{"formula": "IrOF2", "sg": "Pca21", "xc": "r2SCAN+rVV10", "Ir 5d projected DOS at the Fermi level (states/eV per Ir atom)": 0.84, "O 2p projected DOS at the Fermi level (states/eV per O atom)": 0.31, "F 2p projected DOS at the Fermi level (states/eV per F atom)": 0.14}
{"formula": "CaPt2Al2", "sg": "I4/mmm", "xc": "DFT (r2SCAN)", "Ca 3d projected DOS at the Fermi level (states/eV per Ca atom)": 0.32, "Pt 5d projected DOS at the Fermi level (states/eV per Pt atom)": 0.20, "Al 3p projected DOS at the Fermi level (states/eV per Al atom)": 0.37}
{"formula": "Nb2Rh3Pd3", "sg": "Pmmm", "xc": "DFT (r2SCAN)", "Nb 4d projected DOS at the Fermi level (states/eV per Nb atom)": 0.23, "Rh 4d projected DOS at the Fermi level (states/eV per Rh atom)": 0.61, "Pd 4d projected DOS at the Fermi level (states/eV per Pd atom)": 0.39}
{"formula": "nickel indium zirconium selenide (NiInZrSe₃)", "sg": "Cmcm, #63", "xc": "DFT (r2SCAN)", "Ni 3d projected DOS at the Fermi level (states/eV per Ni atom)": 1.12, "In 5s projected DOS at the Fermi level (states/eV per In atom)": 0.067, "In 5p projected DOS at the Fermi level (states/eV per In atom)": 0.034, "Zr 4d projected DOS at the Fermi level (states/eV per Zr atom)": 0.20, "Se 4p projected DOS at the Fermi level (states/eV per Se atom)": 0.20}
{"formula": "Ge3 La8 Sb1 Te4", "sg": "R3̄m, #166", "xc": "r2SCAN+rVV10", "La 5d projected DOS at the Fermi level (states/eV per La atom)": 0.29, "La 4f projected DOS at the Fermi level (states/eV per La atom)": 0.033, "Ge 4s projected DOS at the Fermi level (states/eV per Ge atom)": 0.001, "Ge 4p projected DOS at the Fermi level (states/eV per Ge atom)": 0.089, "Sb 5s projected DOS at the Fermi level (states/eV per Sb atom)": 0.001, "Sb 5p projected DOS at the Fermi level (states/eV per Sb atom)": 0.045}
{"formula": "intermetallic LaAu₃Ga₇", "sg": "R3̄c, #167", "xc": "DFT (r2SCAN)", "La 5d projected DOS at the Fermi level (states/eV per La atom)": 0.31, "La 4f projected DOS at the Fermi level (states/eV per La atom)": 0.065, "Au 5d projected DOS at the Fermi level (states/eV per Au atom)": 0.047, "Ga 4s projected DOS at the Fermi level (states/eV per Ga atom)": 0.042, "Ga 4p projected DOS at the Fermi level (states/eV per Ga atom)": 0.17}
{"formula": "intermetallic ThCu₄Al₈", "sg": "I4/mmm, #139", "xc": "DFT (r2SCAN)", "Th 6d projected DOS at the Fermi level (states/eV per Th atom)": 0.64, "Th 5f projected DOS at the Fermi level (states/eV per Th atom)": 0.52, "Cu 3d projected DOS at the Fermi level (states/eV per Cu atom)": 0.10, "Al 3p projected DOS at the Fermi level (states/eV per Al atom)": 0.20}
{"formula": "lanthanum palladium silicide (La₂PdSi)", "sg": "P2₁/m, #11", "xc": "DFT (r2SCAN)", "La 5d projected DOS at the Fermi level (states/eV per La atom)": 0.67, "La 4f projected DOS at the Fermi level (states/eV per La atom)": 0.079, "Pd 4d projected DOS at the Fermi level (states/eV per Pd atom)": 0.15, "Si 3p projected DOS at the Fermi level (states/eV per Si atom)": 0.31}
{"formula": "intermetallic Y₂Rh₅ZnGa₂", "sg": "P4/mbm, #127", "xc": "DFT (r2SCAN)", "Y 4d projected DOS at the Fermi level (states/eV per Y atom)": 0.32, "Rh 4d projected DOS at the Fermi level (states/eV per Rh atom)": 0.45, "Zn 3d projected DOS at the Fermi level (states/eV per Zn atom)": 0.009, "Ga 4s projected DOS at the Fermi level (states/eV per Ga atom)": 0.041, "Ga 4p projected DOS at the Fermi level (states/eV per Ga atom)": 0.27}
{"formula": "intermetallic PdAg₈", "sg": "I4/mmm, #139", "xc": "DFT (r2SCAN)", "Pd 4d projected DOS at the Fermi level (states/eV per Pd atom)": 0.16, "Ag 4d projected DOS at the Fermi level (states/eV per Ag atom)": 0.037}
{"formula": "intermetallic YPtZn₂Ga", "sg": "Imm2, #44", "xc": "DFT (r2SCAN)", "Y 4d projected DOS at the Fermi level (states/eV per Y atom)": 0.75, "Pt 5d projected DOS at the Fermi level (states/eV per Pt atom)": 0.27, "Zn 3d projected DOS at the Fermi level (states/eV per Zn atom)": 0.013, "Ga 4s projected DOS at the Fermi level (states/eV per Ga atom)": 0.053, "Ga 4p projected DOS at the Fermi level (states/eV per Ga atom)": 0.59}
{"formula": "intermetallic Ba₅Al", "sg": "P4/mmm, #123", "xc": "DFT (r2SCAN)", "Ba 5d projected DOS at the Fermi level (states/eV per Ba atom)": 0.37, "Al 3p projected DOS at the Fermi level (states/eV per Al atom)": 0.66}
{"formula": "intermetallic Y₈CuAl₃", "sg": "P6₃mc, #186", "xc": "DFT (r2SCAN)", "Y 4d projected DOS at the Fermi level (states/eV per Y atom)": 1.15, "Cu 3d projected DOS at the Fermi level (states/eV per Cu atom)": 0.24, "Al 3p projected DOS at the Fermi level (states/eV per Al atom)": 0.32}
{"formula": "sodium titanium niobium selenide (NaTiNbSe₄)", "sg": "Cm, #8", "xc": "DFT (r2SCAN)", "Ti 3d projected DOS at the Fermi level (states/eV per Ti atom)": 0.49, "Nb 4d projected DOS at the Fermi level (states/eV per Nb atom)": 0.71, "Se 4p projected DOS at the Fermi level (states/eV per Se atom)": 0.099}
{"formula": "LaNi2GaGe", "sg": "P4/nmm", "xc": "DFT (r2SCAN)", "La 5d projected DOS at the Fermi level (states/eV per La atom)": 0.87, "La 4f projected DOS at the Fermi level (states/eV per La atom)": 0.090, "Ni 3d projected DOS at the Fermi level (states/eV per Ni atom)": 0.77, "Ga 4s projected DOS at the Fermi level (states/eV per Ga atom)": 0.030, "Ga 4p projected DOS at the Fermi level (states/eV per Ga atom)": 0.59, "Ge 4s projected DOS at the Fermi level (states/eV per Ge atom)": 0.057}
{"formula": "intermetallic MnFe₆Ga₆", "sg": "Immm, #71", "xc": "DFT (r2SCAN)", "Mn 3d projected DOS at the Fermi level (states/eV per Mn atom)": 0.13, "Fe 3d projected DOS at the Fermi level (states/eV per Fe atom)": 0.43, "Ga 4s projected DOS at the Fermi level (states/eV per Ga atom)": 0.024, "Ga 4p projected DOS at the Fermi level (states/eV per Ga atom)": 0.20}
{"formula": "palladium platinum boride (PdPt₅B₃)", "sg": "C2/m, #12", "xc": "DFT (r2SCAN)", "Pd 4d projected DOS at the Fermi level (states/eV per Pd atom)": 0.23, "Pt 5d projected DOS at the Fermi level (states/eV per Pt atom)": 0.25, "B 2p projected DOS at the Fermi level (states/eV per B atom)": 0.19}
{"formula": "intermetallic Y₂Pd₄ZnGa₃", "sg": "P4̄m2, #115", "xc": "DFT (r2SCAN)", "Y 4d projected DOS at the Fermi level (states/eV per Y atom)": 0.82, "Pd 4d projected DOS at the Fermi level (states/eV per Pd atom)": 0.22, "Zn 3d projected DOS at the Fermi level (states/eV per Zn atom)": 0.012, "Ga 4s projected DOS at the Fermi level (states/eV per Ga atom)": 0.042, "Ga 4p projected DOS at the Fermi level (states/eV per Ga atom)": 0.55}
{"formula": "Sb1 Se2 Ti2", "sg": "R3̄m, #166", "xc": "r2SCAN+rVV10", "Ti 3d projected DOS at the Fermi level (states/eV per Ti atom)": 1.92, "Sb 5s projected DOS at the Fermi level (states/eV per Sb atom)": 0.011, "Sb 5p projected DOS at the Fermi level (states/eV per Sb atom)": 0.18, "Se 4p projected DOS at the Fermi level (states/eV per Se atom)": 0.14}
{"formula": "zirconium gallium germanide (Zr₄GaGe₇)", "sg": "I4̄m2, #119", "xc": "DFT (r2SCAN)", "Zr 4d projected DOS at the Fermi level (states/eV per Zr atom)": 0.40, "Ga 4s projected DOS at the Fermi level (states/eV per Ga atom)": 0.011, "Ga 4p projected DOS at the Fermi level (states/eV per Ga atom)": 0.15, "Ge 4s projected DOS at the Fermi level (states/eV per Ge atom)": 0.018, "Ge 4p projected DOS at the Fermi level (states/eV per Ge atom)": 0.12}
{"formula": "intermetallic PuGa", "sg": "Immm, #71", "xc": "DFT (r2SCAN)", "Pu 6d projected DOS at the Fermi level (states/eV per Pu atom)": 0.33, "Pu 5f projected DOS at the Fermi level (states/eV per Pu atom)": 1.85, "Ga 4s projected DOS at the Fermi level (states/eV per Ga atom)": 0.019, "Ga 4p projected DOS at the Fermi level (states/eV per Ga atom)": 0.24}
{"formula": "intermetallic Zr₂Cu₂Ga", "sg": "P4/mbm, #127", "xc": "DFT (r2SCAN)", "Zr 4d projected DOS at the Fermi level (states/eV per Zr atom)": 1.00, "Cu 3d projected DOS at the Fermi level (states/eV per Cu atom)": 0.16, "Ga 4s projected DOS at the Fermi level (states/eV per Ga atom)": 0.017, "Ga 4p projected DOS at the Fermi level (states/eV per Ga atom)": 0.33}
{"formula": "ordered Ta₀.₅Nb₀.₅Si₂", "sg": "C2/m, #12", "xc": "DFT (r2SCAN)", "Ta 5d projected DOS at the Fermi level (states/eV per Ta atom)": 0.50, "Nb 4d projected DOS at the Fermi level (states/eV per Nb atom)": 0.52, "Si 3p projected DOS at the Fermi level (states/eV per Si atom)": 0.12}
{"formula": "yttrium palladium silicide (YPd₃Si)", "sg": "P4mm, #99", "xc": "DFT (r2SCAN)", "Y 4d projected DOS at the Fermi level (states/eV per Y atom)": 0.71, "Pd 4d projected DOS at the Fermi level (states/eV per Pd atom)": 0.27, "Si 3p projected DOS at the Fermi level (states/eV per Si atom)": 0.52}